First-principles data

crystal & space group & case & theory & electron-phonon resistivity at 300 K [micro-ohm cm] \\
\hline
ScHf2Sb & P42/mmc & - & DFT-r2SCAN & 77 \\
rhombohedral Ca2CuZn3 & R-3m & - & DFT-PBEsol & 15 \\
Au5CdSi & P4/mmm & - & DFT-r2SCAN & 11 \\
orthorhombic Y3Ag4Ge4 & Immm & - & DFT-r2SCAN & 33 \\
monoclinic Sc4Se3S2 & C2/m & - & DFT-r2SCAN & 52 \\
ScTiCu4In2 & P4/mmm & - & DFT-r2SCAN & 15 \\
tetragonal La2MgNi2 & P4/mbm & - & DFT-r2SCAN & 68 \\
BaSrTa2O6 & P4/mmm & +1.2% shear strain between [001] and [110] & DFT-r2SCAN & 10 \\
orthorhombic CaLaSi2 & Amm2 & - & DFT-PBEsol & 50 \\
orthorhombic Rh2CuB & Cmcm & - & DFT-r2SCAN & 13 \\
orthorhombic PtTe & Cmcm & - & DFT-r2SCAN & 11 \\
Sr2CuGa & R3m & - & DFT-PBEsol & 46 \\
Hf3Ti2PbB8 & P-6m2 & - & DFT-r2SCAN & 11 \\
BaPtSn & P213 & - & DFT-r2SCAN & 40 \\
hexagonal AuRh3 & P-6m2 & - & DFT-PBEsol & 19 \\
hexagonal Sc3Ir2PdSn3 & P-62m & - & PBEsol with spin–orbit coupling & 52 \\